Computed values

Calculations on NbFe4 (I4/mmm) with TM yield a density of states within about 0.2 eV of the Fermi energy of 0.669 states/eV per atom, a spin polarisation in the vicinity of the Fermi level of 19.09 % and a highest spin moment of any atom of 2.498 Bohr magnetons.

Calculations on InAg6Al (P4/mmm) with DFT-r2SCAN yield a density of states within about 0.2 eV of the Fermi energy of 0.276 states/eV per atom.

Calculations on Pd4Ni3Ga (I4/mmm) with DFT-PBEsol yield a density of states within about 0.2 eV of the Fermi energy of 1.340 states/eV per atom, a spin polarisation in the vicinity of the Fermi level of -61.12 %, a highest spin moment of any atom of 0.694 Bohr magnetons and an orbital magnetic moment μL of the most magnetic species of 0.068 Bohr magnetons.

Calculations on Co7Al (Fm-3m) (+2.25% biaxial strain in the (001) plane) with DFT-PBEsol yield a density of states within about 0.2 eV of the Fermi energy of 1.368 states/eV per atom, a spin polarisation in the vicinity of the Fermi level of -65.31 %, a highest spin moment of any atom of 1.486 Bohr magnetons, a magnetocrystalline anisotropy energy (MAE, easy axis positive) of 0.009 meV per atom, a magnetocrystalline anisotropy constant K (K > 0 for an easy axis) of 0.141 MJ/m³ and an orbital magnetic moment μL of the most magnetic species of 0.070 Bohr magnetons.

Calculations on Sc2GaAl3 (R-3m) with AM05 yield a density of states within about 0.2 eV of the Fermi energy of 0.584 states/eV per atom.

With DFT-r2SCAN, we obtain for V2MnAl (P42/mmc) a density of states within about 0.2 eV of the Fermi energy of 0.555 states/eV per atom.

Calculations on MoCu4 (I4/m) with r2SCAN+rVV10 yield a density of states within about 0.2 eV of the Fermi energy of 0.777 states/eV per atom.

Calculations on NaZr2BiTe2 (R-3m) (at 4.5 GPa) with DFT-PBEsol yield a density of states within about 0.2 eV of the Fermi energy of 0.449 states/eV per atom.

Calculations on Zr2V2SiGe (I4mm) with DFT-PBEsol yield a density of states within about 0.2 eV of the Fermi energy of 0.575 states/eV per atom.

Calculations on CoNi3Ag2 (P2/m) with DFT-HSE06 (remark: doubtful: the cell isn't fully relaxed) yield a density of states within about 0.2 eV of the Fermi energy of 0.289 states/eV per atom, a spin polarisation in the vicinity of the Fermi level of -23.06 % and a highest spin moment of any atom of 2.016 Bohr magnetons.

Calculations on the (100) facet of NbSn2 (I4/mmm) (3.6 Å film) with DFT-PBEsol yield a density of states within about 0.2 eV of the Fermi energy of 1.331 states/eV per atom.

With r2SCAN+rVV10, we obtain for BaSrScHfO6 (F-43m) a density of states within about 0.2 eV of the Fermi energy of 0.674 states/eV per atom.

Calculations on Pd3S (Cmcm) (+2% biaxial strain in the (010) plane) with r2SCAN-L yield a density of states within about 0.2 eV of the Fermi energy of 0.436 states/eV per atom.

Calculations on the (0001) facet of RhCu2 (P-3m1) (6.3 Å film) with DFT-HSE06 yield a density of states within about 0.2 eV of the Fermi energy of 0.589 states/eV per atom.

With DFT-r2SCAN, we obtain for MnCuGa (P63/mmc) a density of states within about 0.2 eV of the Fermi energy of 0.485 states/eV per atom, a spin polarisation in the vicinity of the Fermi level of -54.28 % and a highest spin moment of any atom of 3.804 Bohr magnetons.

With OFR2, we obtain for NbIr7 (Fm-3m) a density of states within about 0.2 eV of the Fermi energy of 0.803 states/eV per atom.

With MS-PBEl, we obtain for SrRhCoP2 (I-4m2) a density of states within about 0.2 eV of the Fermi energy of 0.554 states/eV per atom.

With BEEF-vdW, we obtain for the (110) facet of MgSc2Zn (Fm-3m) (4.8 Å film) a density of states within about 0.2 eV of the Fermi energy of 1.312 states/eV per atom.

Calculations on MgCoPb (P4/nmm) with DFT-PBEsol yield a density of states within about 0.2 eV of the Fermi energy of 0.771 states/eV per atom, a GH of 25.05 GPa, a VRH-averaged elastic modulus E of 67.20 GPa, a single-crystal elastic constant C11 of 126.2 GPa, a single-crystal elastic constant C12 of 35.94 GPa and a single-crystal elastic constant C13 of 45.48 GPa.

Calculations on Hf2BTe (R-3m) with DFT (LDA) yield a density of states within about 0.2 eV of the Fermi energy of 0.417 states/eV per atom and a mean Fermi velocity ⟨vF⟩ of 5.230 10⁵ m/s.

Calculations on Hf2NbSb (P4/mmm) with LDA (VWN) yield a density of states within about 0.2 eV of the Fermi energy of 0.637 states/eV per atom and a mean Fermi velocity ⟨vF⟩ of 4.263 10⁵ m/s.

Calculations on PtInF6 (C2/m) with rVV10 (remark: doubtful: the average over energy may be far from the value at the Fermi level itself, and can even change the other way) yield a density of states within about 0.2 eV of the Fermi energy of 0.592 states/eV per atom.

With DFT-r2SCAN, we obtain for Nb2TiTaC4 (P3m1) (remark: doubtful) a density of states within about 0.2 eV of the Fermi energy of 0.447 states/eV per atom.

With BLYP+SOC, we obtain for PtNi5 (P4/mmm) (on the lattice of CoNi5) a density of states within about 0.2 eV of the Fermi energy of 1.537 states/eV per atom, a highest spin moment of any atom of 0.612 Bohr magnetons and a maximum absolute m_orb over all atomic sites of 0.052 Bohr magnetons.